Ba₂SrMgO (P4/mmm, No. 123) was studied in HSE06 (remark: doubtful: the cell and its end members may not have kept one structure), where its energy of mixing from Ba3MgO and Sr3MgO in the Pm-3m structure equals 1.000 meV/atom.